First-principles data

Within r2SCAN, Mn8Co10NiPd in I4/mmm is found to have a cell volume V of 470.4 Å³ and a number of atoms in the cell of 40. MgZrZn in P4/nmm was studied in PBEsol, where its cell volume V equals 114.5 Å³ and its number of atoms in the cell equals 6.